formula  space group  method  remark  result
AuSn with Zn on 1 of 10 Au sites and In on 3 of 10 Sn sites  -  r2SCAN  -  volume change vs. the unreacted elements 1.76 %; heat of formation -0.212 eV/atom; ΔE vs. competing phases 0.0080 eV/atom
intermetallic La2PdGa7  P-4m2  r2SCAN  -  E_above_hull 24 meV per atom; cohesive energy 3.86 eV atom⁻¹; density of states at the Fermi level 0.36 per eV per atom; band-structure Sommerfeld coefficient γ_band 8.6 mJ/(mol K²); theoretical density 7.26 g/cm3
calcium copper gallium germanide Ca2Cu4GaGe3  P-4m2  r2SCAN  -  E_above_hull 18 meV per atom; cohesive energy 3.81 eV atom⁻¹; density of states at the Fermi level 0.37 per eV per atom; band-structure Sommerfeld coefficient γ_band 8.7 mJ/(mol K²); theoretical density 6.02 g/cm3
intermetallic MgTaRu2  P4/mmm  PBEsol+DMFT  -  Sommerfeld coefficient 5.000 mJ/(mol K²)
cesium calcium manganese bromide CsCaMn2Br8  P-3  r2SCAN+U+rVV10  -  E_above_hull 106 meV per atom; density of states at the Fermi level 0.78 per eV per atom; band-structure Sommerfeld coefficient γ_band 22.1 mJ/(mol K²); theoretical density 3.89 g/cm3
barium lanthanum nickel arsenide BaLaNi2As2  P-3m1  PBEsol+DMFT  -  Sommerfeld coefficient 7.182 mJ/(mol K²)
intermetallic RhIrIn2  P4/mmm  r2SCAN  -  E_above_hull 52 meV per atom; cohesive energy 4.67 eV atom⁻¹; density of states at the Fermi level 0.43 per eV per atom; band-structure Sommerfeld coefficient γ_band 4.04 mJ/(mol K²); theoretical density 13.12 g/cm3; spin-orbit-corrected formation energy per atom -0.316 eV atom⁻¹
intermetallic IrNi  R-3m  PBEsol+DMFT  -  Sommerfeld coefficient 10.120 mJ/(mol K²)
Sr2CaBN3  P4/mmm  r2SCAN  -  S_vib(50 K) 14.7 J/(mol K); S_vib(100 K) 51.8 J/(mol K); S_vib(200 K) 119.7 J/(mol K); S_vib(298 K) 170.8 J/(mol K); S_vib(600 K) 275.1 J/(mol K); S_vib(1000 K) 359.1 J/(mol K)
intermetallic ScIrSn  P6_3/mmc  r2SCAN  -  E_above_hull 61 meV per atom; cohesive energy 5.60 eV atom⁻¹; density of states at the Fermi level 0.40 per eV per atom; band-structure Sommerfeld coefficient γ_band 2.82 mJ/(mol K²); theoretical density 10.63 g/cm3; spin-orbit-corrected formation energy per atom -0.789 eV atom⁻¹
Ca4SiP4  P4_2/nmc  r2SCAN  -  S_vib(50 K) 14.4 J/(mol K); S_vib(100 K) 65.7 J/(mol K); S_vib(200 K) 170.1 J/(mol K); S_vib(298 K) 246.6 J/(mol K); S_vib(600 K) 395.1 J/(mol K); S_vib(1000 K) 507.6 J/(mol K)
intermetallic AuGa  I4/mcm  r2SCAN  -  E_above_hull 67 meV per atom; cohesive energy 3.28 eV atom⁻¹; density of states at the Fermi level 0.19 per eV per atom; band-structure Sommerfeld coefficient γ_band 0.90 mJ/(mol K²); theoretical density 9.52 g/cm3; spin-orbit-corrected formation energy per atom -0.163 eV atom⁻¹
cobalt nickel silicide Co3NiSi8  Pm-3m  r2SCAN, quasi-harmonic to first order, at constant pressure, with the electrons' part, if any  -  constant-pressure heat capacity C_p at room temperature computed with the r2SCAN functional 257 J/(mol K)
amorphous Si65Al21B14 oxide  -  r2SCAN+rVV10  a learned potential made the glass; the cells have voids  vibrational entropy at room temperature 1.67 k_B per atom; zero-point vibrational energy (ZPVE) 105 meV per atom
Nb2CSb MAX phase  P63/mmc  PBEsol+DMFT  -  Sommerfeld coefficient 7.424 mJ/(mol K²)
Ti4NbCo5  P4/mmm  PBEsol+DMFT  -  Sommerfeld coefficient 53.20 mJ/(mol K²)